DFT results

Nd2CuO4 (I4/mmm) by PET-OMat-S (machine-learned potential) → unit cell volume (Z = 2) 194.6 Å³, volume per atom 13.90 Å³
Ba8 Bi4 Ca3 N4 Sr1 (I4/mmm) by DFT-r2SCAN → unit cell volume (40 atoms) 1249 Å³, volume per atom 31.22 Å³